DFT results

With PET-OMAD-S (machine-learned potential), we obtain for rhombohedral Nb3HfO8 [R-3m, rhombohedral] (biaxially strained by -1% in the (0001) plane) a strain-induced change in total energy of 2.082 meV per atom and an avg. in-plane stress (+ = tension) of -3.348 GPa.
With r2SCAN, we obtain for largely disordered LaTi on an a-ZrO2 substrate, with 7 O/nm² at the interface (remark: a learned potential made the glass) a Φm,vac (separated metal slab) of 2.765 eV.
With r2SCAN, we obtain for rhombohedral Ga4Ir2RhLa [R-3m, rhombohedral] a La 5d contribution to N(EF) in states per eV per La atom of 0.57, a La 4f contribution to N(EF) in states per eV per La atom of 0.095, a Rh 4d contribution to N(EF) in states per eV per Rh atom of 0.36, an Ir 5d contribution to N(EF) in states per eV per Ir atom of 0.37, a Ga 4s contribution to N(EF) in states per eV per Ga atom of 0.014 and a Ga 4p contribution to N(EF) in states per eV per Ga atom of 0.22.
Calculations on orthorhombic In4ZrSc3 [Pmma, orthorhombic] with r2SCAN yield a shortest Sc–In distance of 3.11 Å and a shortest Zr–In distance of 3.14 Å.
Calculations on Cr4SnS8 [F-43m] with r2SCAN yield a shortest Cr–S distance of 2.34 Å and a shortest Sn–S distance of 2.42 Å.
Calculations on rhombohedral Co8Sc3Ge [R3m, rhombohedral] with r2SCAN yield a Js of 0.80 T and a DOS spin polarization at EF of -77 %.
Calculations on SrNiAs2 [Cmcm] with r2SCAN yield a shear modulus of 35.1 GPa, a Young's modulus of 91.7 GPa, a negative ratio of transverse to axial strain of 0.31, a theoretical density of 6.15 g/cm³, a hydrostatic bulk modulus of 78.9 GPa and a universal anisotropy index A^U of 0.48.
With r2SCAN, we obtain for the (100) face of cubic In4Ni4Ca3 [I-43m, cubic] (terminated by 2 In, with 2 Ni beneath) a surface energy σ of 1.18 J/m^2.
With HSE06, we obtain for the complex formed by F incorporated on the O sublattice and B incorporated on the Si sublattice in α-quartz silicon(IV) oxide (remark: shallow levels aren't counted) a most positive stable charge state of 0 e.
With r2SCAN, we obtain for cubic Os2FrO6 [Fd-3m, cubic] an average on-site harmonic force constant for francium of 32 N/m, an average on-site harmonic force constant for osmium of 529 N/m and an average on-site harmonic force constant for oxygen of 199 N/m.
With HSE06, we obtain for the (010) surface of HfNb2TiO8 [Cmm2] (10.1 Å film) (remark: doubtful) an E_vac − E_CBM of 3.64 eV.
Calculations on monoclinic BiYCaSe4 [P2/m, monoclinic] with HSE06 yield an ε_inf of 7.14, an optical refractive index of 2.67, a linear birefringence of 0.469, a reflectivity below the band gap of 0.207 and a high-frequency polarizability α∞ of 31.8 Å³ per formula unit.
Calculations on monoclinic calcium pyroniobate [C2/m, monoclinic] with PBEsol (remark: doubtful) yield a direction-averaged hole mass mh (harmonic mean) of 1.772 mₑ.
With r2SCAN, we obtain for cubic PdEuSi [P2_13, cubic] a calculated electronic band gap of 0.00 eV.
Calculations on orthorhombic Ga2Al3PAs4 [Imm2, orthorhombic] with PET-OMat-S (machine-learned potential) (remark: without LO-TO splitting) yield a highest phonon wavenumber at q = 0 (without LO–TO splitting) of 409 cm⁻¹.
With r2SCAN, we obtain for BAM (magnesium aluminum boride) a B a-axis RMS displacement at 298 K of 0.057 Å, an RMS atomic displacement (B, b axis, 298 K) of 0.059 Å and an rms displacement of B along c at 298 K of 0.058 Å.
With PBEsol, we obtain for HfRu2Si2 [I4/mmm] (on the lattice of HfNi2Si2) a basal-plane ρe-ph at 300 K of 17.51 micro-ohm cm, a c-axis ρe-ph at 300 K of 11.63 micro-ohm cm, an electron-phonon interaction constant lambda of 0.525 and a mean free path le of conduction electrons at 300 K of 5.562 nm.
Calculations on Ba3Si2P4 [C2/c] with r2SCAN+rVV10 yield a second-order elastic constant C11 of 109 GPa, a second-order elastic constant C12 of 41.0 GPa, a second-order elastic constant C13 of 25.2 GPa, a second-order elastic constant C22 of 94.9 GPa, a second-order elastic constant C23 of 46.2 GPa and a second-order elastic constant C33 of 61.2 GPa.
Calculations on hexagonal GaMgY [P6_3/mmc, hexagonal] with r2SCAN yield an Y 4d orbital occupancy per atom of 2.5, an Y 4d-band center vs. EF (occupied states) of -1.91 eV, a Ga 4s orbital occupancy per atom of 1.3, a Ga 4s-band center vs. EF (occupied states) of -6.30 eV, a Ga 4p orbital occupancy per atom of 2.8 and a Ga 4p-band center vs. EF (occupied states) of -1.89 eV.
Calculations on an interstitial H atom in hexagonal MgKP3O9 [P-6c2, hexagonal] with HSE06 yield a (−1/+1) level relative to the valence band maximum of 4.00 eV and a (−1/+1) level's depth below the conduction band minimum of 3.02 eV.
With GW (G0W0 from r2SCAN), we obtain for 2H-WSe2 [P63/mmc] a calculated electronic band gap of 1.47 eV. Measurements on it find a band gap of 1.22 eV (indirect).
Calculations on trigonal Ta2Li2SeTe3 [P3m1, trigonal] (external pressure of 4 GPa) with PET-OMat-S+D3(BJ) (machine-learned potential) yield a volume of 19.3 Å^3/atom.
Calculations on monoclinic Zn2Mg2Se3Te [Cm, monoclinic] with PBEsol yield a direction-averaged hole mass mh (harmonic mean) of 0.397 mₑ.
Calculations on amorphous lanthanum titanium aluminum hafnium oxide (Ti/(La+Ti+Al+Hf) = 0.28, Al/(La+Ti+Al+Hf) = 0.08, Hf/(La+Ti+Al+Hf) = 0.05) with r2SCAN+rVV10 (remark: a learned potential made the glass) yield an isochoric specific heat capacity from harmonic phonons at 100 K of 0.181 J/(g K), an isochoric specific heat capacity from harmonic phonons at 150 K of 0.262 J/(g K), an isochoric specific heat capacity from harmonic phonons at 200 K of 0.321 J/(g K), an isochoric specific heat capacity from harmonic phonons at 250 K of 0.363 J/(g K), an isochoric specific heat capacity from harmonic phonons at 300 K of 0.393 J/(g K) and an isochoric specific heat capacity from harmonic phonons at 400 K of 0.431 J/(g K).